DFT results

According to r²SCAN, a Nb₁₉Ge₅(013) slab (Pmmm, No. 47) has a γ_surf of 2.21 J m-2.
At the r²SCAN + SOC level, KSe₃ (C2, No. 5) shows a valence-band spin splitting of 0.00 meV, a VB spin-splitting coefficient α of 0.12 eV Å and a conduction-band spin splitting Δc of 56 meV.
According to r²SCAN+U, CeH₂CP₂O₆ (C2/m, No. 12) has an energy above the convex hull of 124 meV/atom and a density ρ of 3.65 g/cc.
At the r²SCAN level, O substituting for N at the TiN(111)/GaN(10-10) interface (sheet concentration of 3.03×10¹⁴ atoms/cm²) (remark: the contact is strongly strained; a lone dopant may differ; an idealized interface; this method failed its lab check on Si and Ge) shows a site energy when replacing nitrogen in the interior of TiN, with the main interface site taken as zero of 1.68 eV.